DFT results

When YSc2In3 (P4/mmm) is calculated with r2SCAN, the atomic volume is 23.7 Å³/atom.
We ran PBEsol on Gd3Cu2AgO6 (C2/m) and found that its bulk elastic modulus is 119 GPa.
When MgBeSi2As4 (I-4) (at 300 K) is calculated with r2SCAN, the 50% quantile of the κL-weighted phonon frequency distribution is 63 1/cm and the 90% quantile of the κL-weighted phonon frequency distribution is 130 1/cm.
When Sr3SnAs4 (Pnma) is calculated with r2SCAN+rVV10, the average QTAIM charge of Sr is 1.43 e, the average QTAIM charge of Sn is 0.60 e and the average QTAIM charge of As is -1.23 e.
When CsCa2Cr2H11 (I4/mmm) is calculated with r2SCAN, the average electron effective mass is 1.60 m_e.
When SrSc2MgAu4 (R-3m) is calculated with r2SCAN, the plasma energy ħω_p is 3.29 eV, the Fermi velocity vF (rms) is 3.90 ×10⁵ m/s, the product of electrical resistivity ρ and carrier mean free path λ is 18.7 ×10⁻¹⁶ Ω m², the ωp,min is 3.15 eV, the maximum plasma frequency is 3.35 eV and the ρλ product along the best axis is 17.6 ×10⁻¹⁶ Ω m².
When Ca2AlVO6 (Fm-3m) is calculated with AM05, the calculated lowest direct bandgap is 1.293 eV.
We ran r2SCAN on Ag4Au3In2 (P-1) and found that its D(EF) with spin-orbit interaction is 0.27 per eV per atom.
When an InAsP (P fraction 0.6875)/ZnCdSe (Zn fraction 0.625) heterostructure, coherently strained to (110)-oriented InP is calculated with HSE06+SOC, the valence band step from Zn0.625Cd0.375Se to InAs0.3125P0.6875 is 0.640 eV, the calculated Eg(InAs0.3125P0.6875) is 1.04 eV and the calculated Eg(Zn0.625Cd0.375Se) is 1.76 eV.
When RbNb(AsO4)2 (C2/m) is calculated with r2SCAN, the elastic modulus c44 is 17.4 GPa, the elastic modulus c55 is 17.1 GPa, the elastic modulus c66 is 14.3 GPa, the elastic modulus c15 is -8.2 GPa, the elastic modulus c25 is -6.6 GPa and the elastic modulus c35 is -6.3 GPa.
When the As-C pair (As_Si–C_i) in elemental silicon (Si) is calculated with HSE06, the binding energy Eb (isolated defects minus complex) for Fermi energy at the valence band edge is -0.12 eV, the binding energy Eb (isolated defects minus complex) for Fermi energy at mid-gap is 0.21 eV, the binding energy Eb (isolated defects minus complex) for Fermi energy at the conduction band edge is 0.87 eV and the binding energy Eb (isolated defects minus complex) for neutral defects is 0.67 eV.
When Tl(H2)(SeH) (P21/c) is calculated with r2SCAN+rVV10, the hole mass 22° off the a-axis is 1.4 m_e, the hole eff. mass (b direction) is 1.7 m_e and the hole effective mass along a direction 18° from [101] is 2.5 m_e.